First-principles data

monoclinic Sc$_2$Pd$_2$Ge(100) slab (C2/c), 8.5 Å film by AM05 (remark: doubtful: it includes the strain energy of another functional's geometry) -> surface energy σ 1.68 J/m²
triclinic SrY$_2$Si$_3$O$_{10}$ (P$\bar{1}$), vanadium substituting for yttrium, site 2i at 0.34 0.24 0.69 by r2SCAN with HSE06 band edges -> unpaired electron count at charge +2 0.00, unpaired electron count at charge +1 1, unpaired electron count at charge 0 2, unpaired electron count at charge -1 3
Na7SbO6 (R3) by r²SCAN -> static dielectric constant κ 8.3
hexagonal LaIr$_2$P (P6$_2$22) by r²SCAN -> imaginary part of the interband dielectric function at 3 eV 17, imaginary part of the interband dielectric function at 5 eV 9.3
Ba3Ho2Cu2PtO10 (C2/m) by r2SCAN+U -> AFM transition temperature T$_N$ with 4f local moments omitted 7.7 K, magnetic ordering temperature in the mean-field approximation with 4f moments omitted 12 K, Curie–Weiss temperature excluding 4f moments -11 K, magnon bandwidth 6.6 meV, max. magnon speed 4.1 km s⁻¹, minimum spin-wave velocity 1.7 km s⁻¹
Cmcm YSi(010) on Fm-3m Fe3Al(110) by r2SCAN+rVV10 -> interfacial work of separation 2.19 J/m², minimum distance across the interface d$_{min}$ 2.89 Å, contact potential across the interface -2.25 eV
cubic TiNiCuAl(110) slab (F$\bar{4}$3m), 8.3 Å film by HSE (remark: doubtful: it includes the strain energy of another functional's geometry) -> surface energy σ 2.02 J/m²
Sr3Al2As4 (C2/c), Li on Sr's site, site 4e at 0 0.1 0.25 by r2SCAN+rVV10 with HSE06 band edges (remark: further charges may be stable) -> (+1/−1) thermodynamic transition level above the valence band edge 0.07 eV, (+1/−1) thermodynamic transition level below the conduction band edge 1.70 eV
TiSn3S6Se2 (R-3m) by PET-OMAD-S (machine-learned potential) (remark: without LO-TO splitting) -> ω$_{max}$(Γ) 323 cm⁻¹
trigonal Ca$_4$Ag$_3$Au$_2$ (P$\bar{3}$m1) by r²SCAN -> imaginary part of the interband dielectric function at 0.5 eV 83, imaginary part of the interband dielectric function at 0.75 eV 55, imaginary part of the interband dielectric function at 1 eV 37, imaginary part of the interband dielectric function at 1.25 eV 21, imaginary part of the interband dielectric function at 1.5 eV 16, imaginary part of the interband dielectric function at 2 eV 9.2
tetragonal Ti$_2$AuZn$_2$ (P4/mbm) by r²SCAN -> number of electrons in occupied 3d states per Ti atom 3.1, band center ε_3d − E$_F$ of occupied Ti states -1.39 eV, number of electrons in occupied 5d states per Au atom 9.6, band center ε_5d − E$_F$ of occupied Au states -5.03 eV, number of electrons in occupied 3d states per Zn atom 9.9, band center ε_3d − E$_F$ of occupied Zn states -7.52 eV
C22H14O3 (P-1) by r2SCAN+rVV10 -> energy above hull (E$_{hull}$) 217 meV atom⁻¹, cohesive energy (E$_{coh}$) 5.50 eV/atom, calculated density 1.42 g/cm3
cubic Nb$_3$Al$_2$N (P4$_1$32) by r²SCAN -> average linear CTE at 100 K 3.0 ppm/°C, average linear CTE at 200 K 5.6 ppm/°C, average linear CTE at room temperature 6.7 ppm/°C, average linear CTE at 400 K 7.2 ppm/°C, average linear CTE at 500 K 7.5 ppm/°C, average linear CTE at 700 K 7.7 ppm/°C
Ag4TeSe (Amm2) by HSE -> theoretical E$_{gap}$ with SO coupling 0.00 eV
Cu2GeS2Se (Imm2) by HSE (remark: doubtful) -> theoretical bandgap 0.75 eV
TiTaMo5 (Fmm2) by r²SCAN -> enthalpy of formation -0.05 eV/atom